formula; symmetry; method; computed band gap [eV]
HgMg₂SSe₂; #156; HSE; 1.51